{"compound": "Sr6Ir2In", "space_group": "Immm", "method": "DFT (r2SCAN)", "number of electrons outside the atoms per formula unit": 0.64}
{"compound": "trigonal AcAlOsO₆", "space_group": "P312, #149", "method": "DFT (r2SCAN)", "electric field gradient V_zz at Al [×10²¹ V/m²]": -1.37, "η_Q(Al)": 0.04, "magnitude of the Al quadrupole coupling constant [MHz]": 4.86, "maximum aluminum nuclear quadrupole resonance (NQR) frequency [MHz]": 1.46, "electric field gradient V_zz at Ac [×10²¹ V/m²]": -19.3, "η_Q(Ac)": 0.53}
{"compound": "Sb in place of Si at the interface of TiC(111) on 4H-SiC(000-1)", "system": "3.05×10¹⁴ per cm²", "method": "hybrid DFT (HSE06)", "remark": "a nearly equal site gives another shift; an idealized interface; the same calculation in r2SCAN failed its lab check on Si and Ge", "segregation energy E_seg referenced to 4H-SiC bulk (negative = favors interface) [eV]": -0.14}
{"compound": "(011) orthorhombic Cu₂ZrF₈ surface", "space_group": "I222, #23", "system": "outermost layer F, subsurface CuF", "method": "DFT (r2SCAN)", "surface formation energy [J/m²]": 0.65}
{"compound": "LaCuS2", "space_group": "P21/c", "system": "electrons", "method": "HSE06+SOC", "Seebeck coefficient at 600 K and a carrier concentration of 1e+18 cm⁻³ [μV/K]": -554, "Seebeck coefficient at 600 K and a carrier concentration of 1e+19 cm⁻³ [μV/K]": -359, "Seebeck coefficient at 600 K and a carrier concentration of 1e+20 cm⁻³ [μV/K]": -190, "Seebeck coefficient at 600 K and a carrier concentration of 1e+21 cm⁻³ [μV/K]": -89}
{"compound": "cubic V₂MoFe", "space_group": "Fm3̄m, #225", "method": "DFT (LDA)", "remark": "without LO-TO splitting", "ω_max(Γ) [cm-1]": 273}
{"compound": "CsAgSnBr4", "space_group": "P21/m", "method": "r²SCAN+rVV10", "distance to the convex hull [meV atom⁻¹]": 59, "cohesion energy [eV per atom]": 2.96, "ρ [g/cm³]": 4.77, "formation enthalpy with spin-orbit coupling [eV per atom]": -1.051}
{"compound": "triclinic MgZnCdGe₃As₆", "space_group": "P1, #1", "method": "PET-OMat-S (machine-learned potential)", "K_0 [GPa]": 52}
{"compound": "hexagonal UAl₃C₃", "space_group": "P6₃/mmc, #194", "method": "DFT (r2SCAN)", "shear elastic modulus [GPa]": 132, "modulus of elasticity [GPa]": 314, "transverse contraction ratio": 0.19, "ρ [g/cm³]": 6.73, "hydrostatic bulk modulus [GPa]": 170, "elastic anisotropy index Aᵁ": 0.02}
{"compound": "monoclinic TaB₃", "space_group": "C2/m, #12", "method": "DFT (r2SCAN)", "ΔH_f [eV per atom]": -0.47}
{"compound": "CaPtCuGe2", "space_group": "I-4m2", "method": "DFT (r2SCAN)", "computed VBM–CBM gap [eV]": 0.00}
{"compound": "COTe", "space_group": "R3m", "system": "+1% uniaxial strain along [11-20]", "method": "SCAN0", "computed direct band gap [eV]": 5.017}